At the r²SCAN+rVV10 level, CaF2 (calcium fluoride) (Fm-3m, cubic) shows a cell volume V (Z = 4) of 159.0 Å³.
At the r²SCAN+D4 level, AlGeSe (R-3m, rhombohedral) shows a cell volume V (hexagonal axes, Z = 6) of 437.6 Å³.
According to PBEsol, intermetallic Ni3Ga (I4/mmm, tetragonal) has a cell volume V (Z = 2) of 88.52 Å³.
According to OFR2, Nb2SiC (P6_3/mmc, hexagonal) has a cell volume V of 110.2 Å³, a number of formula units Z of 2 and a volume per atom of 13.77 Å³.
According to r2SCAN, Rb3PbIn3O8 (rubidium lead indium oxide) (R-3m, rhombohedral) has a cell volume V (hexagonal axes, 45 atoms) of 748.3 Å³.
At the r2SCAN level, Fr2RuO2F4 (C2/m, monoclinic) shows a cell volume V of 355.9 Å³ and a number of formula units Z of 2.
According to r²SCAN+rVV10, Ag2PtMoTe6 (silver platinum molybdenum telluride) (P3, trigonal) has a cell volume V of 2054 Å³, a number of atoms in the cell of 80 and a volume per atom of 25.68 Å³.
At the PBEsol level, Ni5Ge3 (nickel germanide) (C2/c, monoclinic) shows a cell volume V (32 atoms) of 383.4 Å³.
According to r2SCAN, NiRuSe4 (nickel ruthenium selenide) (P2_1/c, monoclinic) has a cell volume V of 222.0 Å³ and a number of formula units Z of 2.
According to PET-MAD-S 1.6+D3(BJ) (machine-learned potential), RhBr3 (rhodium bromide) (C2/m, monoclinic) has a cell volume V of 416.7 Å³ and a number of formula units Z of 4.
At the mBEEF level, tetragonal SrHfO3 (I4/mcm) shows a cell volume V (20 atoms) of 272.0 Å³.
According to PBEsol, intermetallic BaMg2Pb2 (P4/nmm, tetragonal) has a cell volume V of 297.9 Å³ and a number of atoms in the cell of 10.
According to HSE06, intermetallic CoNi2 (Cmcm, orthorhombic) has a cell volume V (12 atoms) of 133.7 Å³ and a volume per atom of 11.14 Å³.
According to rev-vdW-DF2, TiMo2WTe8 (titanium molybdenum tungsten telluride) (Pmm2, orthorhombic) has a cell volume V (12 atoms) of 307.0 Å³ and a volume per atom of 25.58 Å³.
According to r2SCAN, Fe3Ti2Si (P-3m1) has a cell volume V of 70.46 Å³ and a number of formula units Z of 1.
According to LDA, Ag2InGaTe4 (silver indium gallium telluride) (Fmm2, orthorhombic) has a cell volume V of 975.8 Å³ and a number of atoms in the cell of 32.
According to PBEsol, Sr2CuFeO3S (P4/nmm, tetragonal) has a cell volume V (16 atoms) of 229.6 Å³.
At the r2SCAN level, V2GaC (vanadium gallium carbide) (P6_3/mmc, hexagonal) shows a cell volume V of 94.44 Å³ and a number of atoms in the cell of 8.
According to r2SCAN, Li2HfN2 (lithium hafnium nitride) (Pmma, orthorhombic) has a cell volume V (Z = 2) of 120.8 Å³.
At the SevenNet-l3i5 (machine-learned potential) level, TiNbAlN (titanium niobium aluminum nitride) (P-6m2, hexagonal) shows a cell volume V (8 atoms) of 111.7 Å³ and a volume per atom of 13.96 Å³.
According to r²SCAN+rVV10, Lu2AgCuTe4 (lutetium silver copper telluride) (Cm, monoclinic) has a cell volume V (Z = 2) of 446.7 Å³.
At the PBEsol level, intermetallic Mo2RhPt (Pmm2, orthorhombic) shows a cell volume V of 58.60 Å³, a number of atoms in the cell of 4 and a volume per atom of 14.65 Å³.
According to r²SCAN+rVV10, AlBN2 (Amm2) has a cell volume V (24 atoms) of 255.6 Å³.
According to r2SCAN, Ba2ZnSn7 (P-4m2) has a cell volume V (10 atoms) of 313.3 Å³.